AcGePt2 (131) surface (Cmcm, no. 63) by RPBE (remark: on (131), nearest to Ac and Pt) → energy of CH4's fragments side by side in RPBE 1.03 eV
Pd2In3Sn (Pn-3m), (111) surface by RPBE (remark: on (111), nearest to In and Pd) → energy of CH4's fragments side by side in RPBE 1.25 eV